Simulation summary

Hf-site Fe (FeHf) in amorphous Hf16.67Si16.67O66.67 (at.%) (avg. over sites) was studied in HSE06 hybrid DFT (remark: this method missed its lab check; a learned potential made the glass; only 2 of 6 sites gave a value), where its vertical (Franck–Condon) -2 → -3 transition level above the VBM equals 6.89 eV and its vertical transition level (-2 → -3), depth below the conduction band minimum equals -0.94 eV.